First-principles data

[DFT-r2SCAN] Ba2BiInO6 (space group Pn-3, no. 201): ΔE_hull = 0.0 meV per atom, cohesive energy Ec = 4.72 eV/atom, mass per unit volume = 7.60 g/cm^3, formation energy with SOC = -2.089 eV/atom
[DFT-r2SCAN] Li3As (space group P63/mmc): ΔE_hull = 0.0 meV per atom, cohesive energy Ec = 2.72 eV/atom, mass per unit volume = 2.49 g/cm^3; vs experiment: density = 2.42 g/cm³ (Na3As type)
[DFT-r2SCAN] Na6WP4 (space group P63mc, no. 186): ΔE_hull = 0.0 meV per atom, cohesive energy Ec = 3.09 eV/atom, mass per unit volume = 2.88 g/cm^3, formation energy with SOC = -0.547 eV/atom
[r2SCAN+rVV10] KAgPo (space group P4/nmm): ΔE_hull = 7 meV per atom, cohesive energy Ec = 2.76 eV/atom, mass per unit volume = 6.20 g/cm^3, formation energy with SOC = -0.521 eV/atom
[DFT-r2SCAN] CuBeAsO4 (space group I-4, no. 82): ΔE_hull = 51 meV per atom, cohesive energy Ec = 4.71 eV/atom, mass per unit volume = 4.50 g/cm^3
[r2SCAN+U] MnNpCl5 (space group C2/c, no. 15): ΔE_hull = 112 meV per atom, mass per unit volume = 3.33 g/cm^3
[r2SCAN+rVV10] Rb2PuCl6 (space group P63mc, no. 186): ΔE_hull = 0.0 meV per atom, cohesive energy Ec = 3.76 eV/atom, mass per unit volume = 3.91 g/cm^3, formation energy with SOC = -2.308 eV/atom
[r2SCAN+U] KPu2O7 (space group Pm): ΔE_hull = 186 meV per atom, mass per unit volume = 5.73 g/cm^3